Calculations on InKS (P2_1/m, #11) (+3% biaxial strain in the (001) plane) with r2SCAN yield a longest distance from In to its first shell of neighbours of 2.915 Å and a strain normal to the (001) plane of -1.887 %.